formula, space group, method, perceptual lightness L*, a* (CIELAB colour), b* (CIELAB color), CIELAB chroma C*
MgScY2C, P4/mmm, r2SCAN, 73, 2, -4, 4